Simulation summary

Compound & Symmetry & Case & Theory & Remark & Result \\
\hline
Sc$_2$PdCu$_2$(110) surface & I4/mmm & 11.6 Å thin film & r2SCAN meta-GGA & - & surface energy 1.37 J/m² \\
Gd$_3$ScO$_6$ & Cmc2$_1$ & at T = 300 K & r2SCAN meta-GGA & - & frequency below which heat is carried in 100 nm grains (50%) 60 cm-1; frequency below which heat is carried in 100 nm grains (90%) 247 cm-1 \\
Ba3MgTa2O9 & P-3m1 & Mg on Ba's site, site 1a at 0 0 0, in the growth that favours it most & r2SCAN with HSE06 band edges & - & formation energy with Fermi level in mid gap 1.74 eV \\
La$_6$GeAs$_3$S$_2$ & C2/m & - & r2SCAN+rVV10 & - & shear modulus 43.0 GPa; Young's modulus 108 GPa; Poisson ratio 0.25; density 5.84 g/cm³; hydrostatic bulk modulus 72.5 GPa; universal anisotropy index 1.0 \\
LaPdF6 & P-1 & - & r2SCAN meta-GGA & - & elastic constant (C24) 14.9 GPa; elastic constant (C25) -11.9 GPa; elastic constant (C26) -13.6 GPa; elastic constant (C34) -32.7 GPa; elastic constant (C35) -16.5 GPa; elastic constant (C36) -9.6 GPa \\
BaRhSn$_2$Ge & I4mm & - & r2SCAN meta-GGA & - & colour CIELAB (L*) 75; colour CIELAB (a*) 2; colour CIELAB (b*) -2; colour CIELAB (C*) 2 \\
BeMg$_3$Te$_4$ & Cm & -1.5% [010] uniaxial strain & r2SCAN meta-GGA & without LO-TO splitting & highest zone-center phonon 427 cm⁻¹ \\
TlFeTeO$_6$ & P$\bar{3}$1c & - & HSE06 hybrid DFT & - & sizes of the largest moments within atomic spheres (Fe) 4.05 μB \\
SrMgZnGa2 & I-4m2 & - & r2SCAN meta-GGA & - & wavelength (dip in reflectance) 700 nm; reflectance (dip in reflectance) 43 % \\
Cs$_8$PaO$_6$ & R$\bar{3}$ & - & r2SCAN+rVV10 & - & magnetisation 0.016 T; spin polarisation at Fermi level 1 % \\
NaCeNiF$_6$ & P$\bar{3}$1c & - & r2SCAN+U & - & magnetic moment 0.00 μB per atom \\
HfPdPtAu & I$\bar{4}$m2 & - & r2SCAN meta-GGA & - & resistivity times mean free path along worst axis 19.1 ×10⁻¹⁶ Ω m² \\
Sr$_2$Ca$_2$Pt$_3$ & R$\bar{3}$m & - & r2SCAN meta-GGA & - & unscreened plasma energy of free electrons 2.38 eV; lowest plasmon 10.34 eV; sunlight absorbed by an opaque piece 46 %; daylight through a 10 nm film 27 %; width of hyperbolic range 0.00 eV; mean interband ε2 from 800 to 2500 nm 29 \\
BaMnGeS$_4$ & Fdd2 & - & HSE06 hybrid DFT & - & computed least direct gap 3.19 eV \\
ScRhAs & Pnma & - & r2SCAN meta-GGA & - & wavelength (dip in reflectance) 580 nm; reflectance (dip in reflectance) 44 % \\
YV$_2$Co$_2$ & I4/mmm & - & r2SCAN meta-GGA & - & permittivity at 633 nm (ε1) 4.1; permittivity at 633 nm (ε2) 23 \\
Magnéli phase V$_5$O$_9$ & - & - & HSE06 hybrid DFT & - & Young's modulus in HSE06 246 GPa; shear modulus in HSE06 95 GPa; bulk modulus 193.3 GPa \\
double perovskite NaLa$_2$RuO$_6$ & - & - & r2SCAN shifted to the HSE06 gap & - & refractive index at 589 nm (at 4° from c) 2.28; refractive index at 589 nm (along b) 2.34; refractive index at 589 nm (nearly perpendicular to the bc plane) 2.35 \\
AcGeIrO$_6$ & P$\bar{3}$1c & - & r2SCAN meta-GGA & - & field gradient Vzz (O) 7.11 ×10²¹ V/m²; field gradient's asymmetry (O) 0.84; quadrupole coupling size (O) 4.40 MHz; highest NQR line (O) 1.20 MHz \\
Ga$_2$TeS$_2$ & Cc & - & r2SCAN+rVV10 & - & shear modulus 20.2 GPa; Young's modulus 50.3 GPa; Poisson ratio 0.25; density 4.34 g/cm³; hydrostatic bulk modulus 31.1 GPa; universal anisotropy index 0.64 \\
In$_5$NAs$_3$Sb & R3m & at a pressure of 1 GPa & HSE06 hybrid DFT & - & volume 26.5 Å³ per atom \\
C32H26O8 & P-1 & - & r2SCAN+rVV10 & - & electron effective mass 3.70 electron masses \\
Ga$_2$AlN$_3$ & Imm2 & Al monovacancy & r2SCAN with HSE06 band edges & - & zero phonon line (electron capture at charge 0) 1.92 eV; relaxation energy (electron capture at charge 0) 0.39 eV; mean phonon energy (electron capture at charge 0) 54 meV; lower bound on the Huang Rhys factor (electron capture at charge 0) 7.3; classical barrier to nonradiative capture (electron capture at charge 0) 1.47 eV; emission peak if radiative (electron capture at charge 0) 1.52 eV \\
Rb$_2$Zn$_5$As$_4$ & Cmcm & - & HSE06 hybrid DFT & - & computed least direct gap 1.34 eV \\